compound; space group; theory; magnetic moment [μB/formula unit]
NbTi2; Fd-3m; LDA; 0.00
Pt2SeS; P-4m2; r²SCAN; 0.00